{"compound": "Mg4La2PtCu", "space_group": "Amm2, no. 38", "method": "PET-OMat-S (machine-learned potential)", "unit cell volume [Å³]": 376.2, "number of formula units Z": 2}